Task: estimate the PET-OMat-S (machine-learned potential) result for SnSb2Te4 (I-4m2).
Answer: cell volume (Z = 2) 479.9 Å³

Task: estimate the PBE+D3(BJ) result for BiSbSeTe₂ (Cm, no. 8).
Answer: unit cell volume (Z = 4) 622.5 Å³

Q: What does OFR2 give for RuMoSi4C6 (P3m1)?
A: The unit cell volume (12 atoms) is 133.0 Å³ and the volume per atom is 11.09 Å³.

Q: What does DFT (r2SCAN) give for Ti5O7 (C2/m)?
A: The volume of the conventional unit cell is 243.1 Å³ and the number of atoms in the cell is 24.

Q: What does r²SCAN+rVV10 give for CuMgAlTe₃ (copper magnesium aluminum telluride) (Cc, no. 9)?
A: The conventional cell volume (24 atoms) is 698.4 Å³ and the volume per atom is 29.10 Å³.

Q: What does DFT (PBEsol) give for VMo₇N₈ (vanadium molybdenum nitride) (P3m1, no. 156)?
A: The volume of the unit cell (16 atoms) is 154.8 Å³.

Q: What does DFT (r2SCAN) give for Pb₈S₅SeTe₂ (P2/m, no. 10)?
A: The unit cell volume is 463.8 Å³ and the number of formula units Z is 1.

Q: What does r²SCAN+rVV10 give for CsLaTeBr2 (Cmcm)?
A: The cell volume is 831.8 Å³ and the number of atoms in the cell is 20.

Task: estimate the PET-OMat-S (machine-learned potential) result for dibarium titanate (Ba₂TiO₄) (I4/mmm, no. 139).
Answer: cell volume V (Z = 2) 221.4 Å³

Task: estimate the DFT (PBEsol) result for magnesium germanium nitride (MgGeN₂) (P6₃/mmc, no. 194).
Answer: unit cell volume (8 atoms) 110.2 Å³ and volume per atom 13.78 Å³

Q: What does r²SCAN+U give for titanium sesquioxide (Ti₂O₃) (Pnma, no. 62)?
A: The volume of the conventional unit cell is 211.2 Å³ and the number of formula units Z is 4.

Task: estimate the DFT (r2SCAN) result for titanite (calcium titanosilicate) (C2/c, no. 15).
Answer: cell volume V 368.0 Å³ and number of formula units Z 4

Task: estimate the DFT (r2SCAN) result for MoAl (P4/mmm).
Answer: cell volume 30.38 Å³ and number of atoms in the cell 2

Q: What does r²SCAN+rVV10 give for Cu₂CdGeTeS₃ (Cm, no. 8)?
A: The volume of the unit cell is 343.5 Å³ and the number of formula units Z is 2.

Q: What does DFT (PBE) give for ordered LuGa₀.₅Al₀.₅O₃ (Cm, no. 8)?
A: The conventional cell volume (20 atoms) is 262.4 Å³.

Task: estimate the DFT (PBEsol) result for antifluorite Mg2Ge (Fm-3m).
Answer: cell volume V 261.7 Å³, number of atoms in the cell 12 and volume per atom 21.81 Å³

Task: estimate the PBE+D3(BJ) result for Be2BiI (P3m1).
Answer: volume of the conventional unit cell 100.6 Å³ and number of formula units Z 1

Task: estimate the DFT (PBEsol) result for hafnium diphosphide (HfP₂) (P6/mmm, no. 191).
Answer: unit cell volume 46.79 Å³, number of formula units Z 1 and volume per atom 15.60 Å³

Task: estimate the HISS result for Sn₂Ge₂Te₃Se₅ (P1, no. 1).
Answer: unit-cell volume 383.2 Å³ and number of formula units Z 1

Q: What does PET-OMAD-S (machine-learned potential) give for K₂CuAs (potassium copper arsenide) (Cmcm, no. 63)?
A: The unit-cell volume is 431.9 Å³, the number of formula units Z is 4 and the volume per atom is 27.00 Å³.

Q: What does DFT (PBEsol) give for Pd₂PtTe₃Se₃ (R3, no. 146)?
A: The unit cell volume (hexagonal axes, Z = 3) is 582.8 Å³.

Task: estimate the DFT (PBE) result for Ca₆Pt₃Sn intermetallic (P6₃mc, no. 186).
Answer: volume of the conventional unit cell (Z = 2) 526.0 Å³ and volume per atom 26.30 Å³

Q: What does GFN1-xTB (tight binding) give for ordered Ge₀.₁₂₅Si₀.₈₇₅ (R3, no. 146)?
A: The unit-cell volume (hexagonal axes) is 491.7 Å³, the number of atoms in the cell is 24 and the volume per atom is 20.49 Å³.

Q: What does PET-OMAD-S (machine-learned potential) give for Sc₂InN (scandium indium nitride) (Cmcm, no. 63)?
A: The unit cell volume (Z = 4) is 262.1 Å³.